Compound & Space group & Functional & Hull distance [meV/atom] & Density ρ [g/cm³] \\
\hline
LiFe(HPO$_3$)$_2$ & I$\bar{4}$2d & r2SCAN+U & 43 & 2.64 \\